Computed values

Compound	Space group	Theory	Result
Ti2NbSi2	#127	PET-OMat-S (machine-learned potential)	volume of the conventional unit cell 155.8 Å³; number of atoms in the cell 10
C14H11DyN2O11	#2	r2SCAN+rVV10	unit cell volume (Z = 2) 751.9 Å³